Task: estimate the HISS result for an In-for-Al substitution in rhombohedral Ca2PdAl3 intermetallic (R-3m) (substitution level 1/12).
Answer: density of states N(E) averaged over approximately EF ± 0.4 eV 0.377 states/eV per atom

Q: What does DFT (r2SCAN) give for SrIr2Sn2 (P4/nmm)?
A: The 5d orbital population per Ir atom (occupied states) is 8.3, the occupied Ir 5d band centre relative to EF is -2.54 eV, the 5s orbital population per Sn atom (occupied states) is 1.4, the occupied Sn 5s band centre relative to EF is -8.02 eV, the 5p orbital population per Sn atom (occupied states) is 2.8 and the occupied Sn 5p band centre relative to EF is -3.53 eV.

Q: What does DFT (r2SCAN) give for hexagonal La2CuGa3 intermetallic (P-6m2)?
A: The ε2^inter(0.5 eV) is 56, the ε2^inter(0.75 eV) is 52, the ε2^inter(1 eV) is 28, the ε2^inter(1.25 eV) is 16, the ε2^inter(1.5 eV) is 24 and the ε2^inter(2 eV) is 13.

Task: estimate the r2SCAN+rVV10 result for SrLaCuTe3 (Pnma).
Answer: n-type DOS effective mass 0.70 m_0, effective conduction band density of states (300 K) 1.5e+19 per cm³, gap to the next-higher conduction band 0.23 eV, hole effective mass 0.96 m_0, effective hole mass for density of states calculations 1.2 m_0 and effective valence band density of states (300 K) 3.1e+19 per cm³

Q: What does r2SCAN+rVV10 with HSE06 band edges give for a C-for-As substitution in orthorhombic Sr3As4 (strontium arsenide) (Fdd2) (Wyckoff site 16b, x = 0.09, y = 0.5, z = 0.0)?
A: The N_unpaired (q = +1) is 0.00, the N_unpaired (q = 0) is 1 and the N_unpaired (q = -1) is 0.00.

Task: estimate the r2SCAN+rVV10 result for Y6AuTe2 (P-62m).
Answer: saturation magnetization 0.036 T and P(EF) -10 %

Q: What does r2SCAN+U+rVV10 give for rhombohedral K2LiNiBr6 (potassium lithium nickel bromide) (R-3m)?
A: The transport spin polarization is 15 %.

Task: estimate the r2SCAN with HSE06 band edges result for an Er-for-Hg substitution in rhombohedral HgCdO2 (mercury cadmium oxide) (R-3m) (remark: 4f levels left out).
Answer: transition level ε(+/0) measured from the VBM 1.09 eV and transition level ε(+/0) measured down from the CBM 0.82 eV

Q: What does DFT (r2SCAN) give for orthorhombic Sc2ZrOs3Si3 (scandium zirconium osmium silicide) (Amm2)?
A: The net magnetization is 0.0 μ_B/atom.

Q: What does r2SCAN+rVV10 give for C14H20O8 (C2)?
A: The computed band gap is 5.0 eV.

Task: estimate the r2SCAN+rVV10 result for hexagonal MoSeS (P-6m2) (evaluated at temperature T = 600 K).
Answer: median group velocity vg of the heat carriers in the most thermally resistive direction 1.5 km/s and median lifetime of phonons carrying heat along the worst-conducting direction 49 ps

Task: estimate the MACE-MPA-0 (machine-learned potential) result for rhombohedral FeHfF6 (iron hafnium fluoride) (R-3).
Answer: Voigt–Reuss–Hill shear modulus 15.58 GPa, VRH-averaged elastic modulus E 40.39 GPa, Voigt-Reuss-Hill Poisson ratio ν_VRH 0.296, longitudinal wave velocity of the polycrystalline aggregate 3.602 km/s, polycrystalline transverse sound velocity 1.938 km/s and Debye temperature derived from elastic moduli 248.5 K

Q: What does hybrid DFT (HSE06) give for a Mn-for-Hf substitution in monoclinic BaHf2O5 (barium hafnium oxide) (C2/m) (4i site at (0.46, 0, 0.29)) (remark: further charges may be stable)?
A: The transition level ε(-/2-) measured from the VBM is 2.90 eV and the transition level ε(-/2-) measured down from the CBM is 2.21 eV.

Task: estimate the DFT (r2SCAN) result for tetragonal Y4Pd15Sn intermetallic (P4/mmm).
Answer: density of states at the Fermi level 0.26 per eV per atom

Q: What does DFT (r2SCAN) give for SrCrHO2 (P4/mmm)?
A: The volume is 11 Å³ per atom.

Task: estimate the r2SCAN+U result for monoclinic Ni2O(SO4) (C2/m).
Answer: Pugh ratio (K/G) 2.15, speed of longitudinal sound waves 5.63 km/s, vt 3.02 km/s, Debye sound velocity vD 3.37 km/s, Debye temp. 437 K and κph,min 1.2 W m⁻¹ K⁻¹

Task: estimate the DFT (r2SCAN) result for rhombohedral NaLi2P (sodium lithium phosphide) (R3m) (remark: doubtful).
Answer: orientationally averaged effective hole mass (harmonic average) 0.490 m_0

Q: What does rVV10 give for trigonal SnTe2 (tin telluride) (P-3m1)?
A: The lowest zone-center optical phonon frequency (negative if imaginary) is 91.74 cm^-1.

Q: What does DFT (r2SCAN) give for orthorhombic CoIrSi (cobalt iridium silicide) (Pnma)?
A: The volume is 12 Å³ per atom.

Q: What does r2SCAN+rVV10 give for trigonal BaSr2MgSi2O8 (P-3m1)?
A: The density is 4.77 g cm⁻³, the energy above the lowest-energy combination of other phases is -24 meV atom⁻¹ and the cohesive energy (E_coh) is 6.20 eV/atom.

Q: What does DFT (r2SCAN) give for tetragonal Zn4BeS5 (zinc beryllium sulfide) (I-4m2)?
A: The shear elastic modulus is 40 GPa and the elastic modulus is 103 GPa.

Q: What does r2SCAN and r2SCAN+rVV10 give for Ag2ZnSnTeS3 (Cm)?
A: The ion-clamped dielectric constant is 8.03, the ionic part of the relative permittivity is 2.87, the refractive index n is 2.83, the double refraction is 0.050, the below-gap reflectance is 0.229 and the electronic polarisability is 32.7 Å³ per formula unit.

Task: estimate the DFT (r2SCAN) result for alpha-AlO(OH).
Answer: heat of formation -2.5 eV/atom
In experiments on AlO(OH) (Pnma), the formation enthalpy is -2000 kJ/mol for Al2O3(H2O) (diaspore, 298 K).

Q: What does r2SCAN + SOC give for monoclinic LaGa2Br5 (lanthanum gallium bromide) (C2/c)?
A: The spin splitting ΔEVB is 0.00 meV, the valence-band spin-splitting coefficient α is 0.00 eV Å, the spin-splitting energy ΔE (CB) is 0.00 meV and the SOC-induced spin-splitting parameter α (conduction band) is 0.00 eV Å.

Task: estimate the r2SCAN+rVV10 result for triclinic C17H16Br2N2 (P-1).
Answer: avg. Bader vol. (C) 9.6 Å3, avg. Bader vol. (H) 6.5 Å3, avg. Bader vol. (N) 11.6 Å3 and avg. Bader vol. (Br) 35.8 Å3

Q: What does DFT (r2SCAN) give for rhombohedral K2TiSi3O9 (R3)?
A: The highest transverse thin-film piezoelectric coefficient e31,f is 0.57 C/m² and the maximum harvesting FOM (e31,f)²/(ε_0ε_r) is 3.3 GPa.

Task: estimate the optB86b-vdW+SOC result for tetragonal Ag3TiAl4 intermetallic (P4/mmm) (same cell size and shape as Ag3CoAl4).
Answer: density of states N(E) averaged over approximately EF ± 0.2 eV 0.310 states/eV per atom

Q: What does r2SCAN with HSE06 band edges give for a N-for-P substitution in orthorhombic MoFe2P12 (molybdenum iron phosphide) (Pbcn) (Wyckoff position 8d at (0.17, 0.02, 0.8), chemical potential limit that minimizes the defect formation energy)?
A: The ΔEf(q = 0) with the Fermi energy at the VBM is 2.54 eV.

Q: What does r2SCAN+rVV10 give for amorphous boron-carbon-nitrogen (47 at.% B, 7 at.% C and 46 at.% N, mass density 3.114 g cm⁻³) (remark: a learned potential made the glass; the glass is under strong stress)?
A: The clamped-ion relative permittivity is 5.41 and the zero-frequency dielectric constant is 9.97.

Task: estimate the rev-vdW-DF2 result for rhombohedral Bi3SbS2Te4 (R3m) (biaxially strained by -2.4% in the (0001) plane).
Answer: volume 30 Å³ per atom

Q: What does r2SCAN+rVV10 give for neptunium-237 Mössbauer spectra of rhombohedral Rb4Ac3NpTe8 (rubidium actinium neptunium telluride) (R-3m)?
A: The Np IS vs. NpAl2 is 27 mm/s.

Task: estimate the r2SCAN+U result for ErCoO3 perovskite (evaluated at temperature T = 300 K).
Answer: 50% thermal conductivity accumulation frequency 71 cm^-1 and 90% thermal conductivity accumulation frequency 251 cm^-1